| Compound | Symmetry | Functional | zz component of the Pb electric-field-gradient tensor in its principal axis system [×10²¹ V/m²] | Pb quadrupolar asymmetry parameter η<sub>Q</sub> |
|---|---|---|---|---|
| triclinic Ca<sub>2</sub>PbSi<sub>3</sub>O<sub>9</sub> | P-1 | r²SCAN | -21.5 | 0.85 |